DFT results

[r2SCAN meta-GGA] Rh6IrZn [C2/m]: plasma frequency = 3.77 eV, rms Fermi velocity = 2.78 ×10⁵ m/s, resistivity times mean free path = 10.6 ×10⁻¹⁶ Ω m², lowest plasma frequency = 3.67 eV, highest plasma frequency = 3.88 eV, resistivity times mean free path along best axis = 10.0 ×10⁻¹⁶ Ω m²
[r2SCAN meta-GGA] MnFe14Zn [Cmmm]: plasma frequency = 5.05 eV, rms Fermi velocity = 4.09 ×10⁵ m/s, resistivity times mean free path = 11.2 ×10⁻¹⁶ Ω m², lowest plasma frequency = 4.91 eV, highest plasma frequency = 5.24 eV, resistivity times mean free path along best axis = 9.07 ×10⁻¹⁶ Ω m²
[r2SCAN meta-GGA] TiCuAuGa [F-43m]: plasma frequency = 4.29 eV, rms Fermi velocity = 4.74 ×10⁵ m/s, resistivity times mean free path = 13.8 ×10⁻¹⁶ Ω m²
[r2SCAN meta-GGA] YNi2Al5 [Immm]: plasma frequency = 5.08 eV, rms Fermi velocity = 7.51 ×10⁵ m/s, resistivity times mean free path = 14.9 ×10⁻¹⁶ Ω m², lowest plasma frequency = 4.91 eV, highest plasma frequency = 5.25 eV, resistivity times mean free path along best axis = 14.0 ×10⁻¹⁶ Ω m²
[r2SCAN meta-GGA] HfFe3P2 [C2/m]: plasma frequency = 1.65 eV, rms Fermi velocity = 1.86 ×10⁵ m/s, resistivity times mean free path = 37.0 ×10⁻¹⁶ Ω m², lowest plasma frequency = 1.26 eV, highest plasma frequency = 1.98 eV, resistivity times mean free path along best axis = 26.8 ×10⁻¹⁶ Ω m²
[r2SCAN meta-GGA] Cr4Rh2Ir3 [C2/m]: plasma frequency = 2.93 eV, rms Fermi velocity = 2.30 ×10⁵ m/s, resistivity times mean free path = 14.7 ×10⁻¹⁶ Ω m², lowest plasma frequency = 2.31 eV, highest plasma frequency = 3.49 eV, resistivity times mean free path along best axis = 10.7 ×10⁻¹⁶ Ω m²
[r²SCAN+rVV10] Y3Bi2Se [Immm]: plasma frequency = 3.60 eV, rms Fermi velocity = 6.66 ×10⁵ m/s, resistivity times mean free path = 26.1 ×10⁻¹⁶ Ω m², lowest plasma frequency = 3.43 eV, highest plasma frequency = 3.81 eV, resistivity times mean free path along best axis = 24.7 ×10⁻¹⁶ Ω m²
[r2SCAN meta-GGA] La2MnPt6B [R-3m]: plasma frequency = 2.69 eV, rms Fermi velocity = 3.65 ×10⁵ m/s, resistivity times mean free path = 27.7 ×10⁻¹⁶ Ω m², lowest plasma frequency = 1.81 eV, highest plasma frequency = 3.03 eV, resistivity times mean free path along best axis = 22.9 ×10⁻¹⁶ Ω m²
[r2SCAN meta-GGA] Ti3C2 [Fddd]: plasma frequency = 2.54 eV, rms Fermi velocity = 3.04 ×10⁵ m/s, resistivity times mean free path = 23.9 ×10⁻¹⁶ Ω m², lowest plasma frequency = 2.14 eV, highest plasma frequency = 3.09 eV, resistivity times mean free path along best axis = 16.7 ×10⁻¹⁶ Ω m²
[r2SCAN meta-GGA] Nb8RhSi2Sb4 [I-42m]: plasma frequency = 2.80 eV, rms Fermi velocity = 3.20 ×10⁵ m/s, resistivity times mean free path = 21.9 ×10⁻¹⁶ Ω m², lowest plasma frequency = 2.78 eV, highest plasma frequency = 2.80 eV, resistivity times mean free path along best axis = 21.8 ×10⁻¹⁶ Ω m²
[r2SCAN meta-GGA] Sc6Ru5In [Immm]: plasma frequency = 4.06 eV, rms Fermi velocity = 5.40 ×10⁵ m/s, resistivity times mean free path = 16.9 ×10⁻¹⁶ Ω m², lowest plasma frequency = 3.74 eV, highest plasma frequency = 4.46 eV, resistivity times mean free path along best axis = 14.2 ×10⁻¹⁶ Ω m²
[r2SCAN meta-GGA] Fe5Ge [P-3m1]: plasma frequency = 5.16 eV, rms Fermi velocity = 4.59 ×10⁵ m/s, resistivity times mean free path = 11.2 ×10⁻¹⁶ Ω m², lowest plasma frequency = 4.35 eV, highest plasma frequency = 5.52 eV, resistivity times mean free path along best axis = 9.76 ×10⁻¹⁶ Ω m²